DFT results

Task: estimate the r2SCAN+U+rVV10 result for Bi2FeO(SeO3)2Cl3 (No. 11).
Answer: magnetic moment 0.00 μB per atom

Q: What does DFT-HSE06 give for NaSrScF6 (P312) (remark: doubtful: two programs disagree under PBEsol; without LO-TO splitting)?
A: The highest zone-center phonon is 503 cm⁻¹.

Task: estimate the DFT-HSE06 result for actinium chromium osmium oxide (AcCrOsO6) (No. 149).
Answer: theoretical least direct gap 1.33 eV

Task: estimate the DFT-r2SCAN result for tantalum platinum antimonide (Ta6PtSb) (No. 200).
Answer: bulk modulus 216 GPa

Task: estimate the DFT-r2SCAN result for WGe2 (tungsten digermanide) (No. 139) (under biaxial strain of -1.2% in the (110) plane).
Answer: volume 14.8 Å³ per atom

Task: estimate the DFT-r2SCAN result for Mg4B6O12S (No. 217) (temperature: 300 K).
Answer: cubic forces at classical thermal displacements percent of harmonic 12, four phonon percent of heat carrying phonons scattering 4 and tunnelling percent of conductivity 3

Q: What does HISS give for a (110) slab of Mo8Ru intermetallic (No. 139) (19.8 Å thin film)?
A: The theoretical band gap is 0.00 eV.

Task: estimate the DFT-HSE06 result for CeYBiO2 (I4mm).
Answer: sizes of the largest moments within atomic spheres (Ce) 0.89 μB

Q: What does DFT-r2SCAN give for NiPt3Al4 (R3) (remark: metallic, and in good metals electrons carry most of the heat)?
A: The bulk over shear modulus is 2.32, the longitudinal sound speed is 5.24 km/s, the transverse sound speed is 2.74 km/s, the mean sound speed is 3.07 km/s, the Debye temperature is 379 K and the minimum lattice thermal conductivity is 1.0 W/(m K).

Task: estimate the DFT-r2SCAN result for Sr2La2CuO2N2 (No. 139).
Answer: volume 17.3 Å³ per atom

Q: What does DFT-r2SCAN give for RbGdTe2O8 (No. 15)?
A: The sizes of spin moments (with spin-orbit coupling, Gd) is 6.81 μB.

Q: What does DFT-HSE06 give for lithium iridium silicide (LiIr2Si) (No. 225)?
A: The volume is 11.9 Å³ per atom.

Task: estimate the DFT-r2SCAN result for Y4RhIr3 intermetallic (No. 123).
Answer: field gradient Vzz (Y) -1.48 ×10²¹ V/m², field gradient's asymmetry (Y) 0.42, field gradient Vzz (Rh) -1.76 ×10²¹ V/m² and field gradient's asymmetry (Rh) 0.00

Q: What does DFT-HSE06 give for Y3SbSe2 (No. 164)?
A: The theoretical band gap with spin-orbit coupling is 0.00 eV.

Q: What does r2SCAN shifted to the HSE06 gap give for SrSO4 (strontium sulfate) (No. 63)?
A: The onset of direct absorption at 1 per μm is 9.25 eV, the theoretical onset above band gap is 1.52 eV, the onset of direct absorption at 10 per μm is 9.32 eV, the direct absorption at 589 nm is 0.00 per μm and the efficiency of an ideal solar cell 0.5 μm thick by direct absorption is 0.0 %.

Task: estimate the MS2 result for Zr2RuPd intermetallic (No. 225).
Answer: formation energy -0.61 eV per atom

Q: What does HSE06 + SOC give for electrons in SrTe2 (I4/mcm)?
A: The highest power factor over relaxation time (with a coefficient of at least 100 microvolt per K, 300 K) is 45 ×10¹⁰ W/(m K² s).

Task: estimate the DFT-r2SCAN result for Mg2Pt (I4/mcm).
Answer: states at the Fermi level per eV per atom of its element (Pt 5d) 0.089

Q: What does evGW@r2SCAN give for GeH4 (germane) (No. 19)?
A: The onset of strong absorption (10 per μm) is 10.43 eV, the reflectance at 589 nm is 3.909 %, the refractive index at 589 nm is 1.493, the extinction coefficient at 589 nm is 0.000, the refractive index at 193 nm is 1.608 and the extinction coefficient at 193 nm is 0.000.

Task: estimate the DFT-r2SCAN result for a dilute Y solute in L10 NiPt (P4/mmm) (remark: it replaces Ni; with a chemical potential of -0.16 eV for the replaced atom).
Answer: heat of solution from its element -1.67 eV

Task: estimate the HSEsol result for InBi (indium bismuthide) (No. 129).
Answer: density of states within about 0.2 eV of the Fermi level 0.203 states/eV per atom and mean Fermi velocity 7.445 10⁵ m/s

Task: estimate the r2SCAN+rVV10 result for NiCo2Se6 (C2/m).
Answer: interband ε2 (3 eV) 10 and interband ε2 (5 eV) 6.0

Q: What does DD-RSH-CAM give for F incorporated on the O sublattice (F_{O}) in Ga(IO3)3 (gallium iodate) (No. 173) (6c site (0.05, 0.22, 0.89))?
A: The transition level above valence band (+1/-1) is 3.57 eV and the transition level below conduction band (+1/-1) is 2.72 eV.

Task: estimate the r2SCAN shifted to the HSE06 gap + SOC result for francium lithium zinc telluride (FrLiZnTe2) (No. 119).
Answer: refractive index at long wavelengths 2.41, electronic permittivity 5.83, refractive index at 589 nm 2.68, birefringence at long wavelengths 0.058, birefringence at 589 nm 0.086 and onset of direct absorption at 1 per μm 2.11 eV